At the r²SCAN level, ZnCaP₂O₇ (P2₁/c) shows an absolute value of eQV_zz/h at the zinc nucleus of 16.7 MHz and a Zn NQR frequency ν_NQR (highest line) of 4.74 MHz.
At the r2SCAN+rVV10 level, C₇H₆NNaO₃S₂ (P2₁2₁2₁) shows an absolute value of eQV_zz/h at the nitrogen nucleus of 3.24 MHz and a N NQR frequency ν_NQR (highest line) of 2.69 MHz.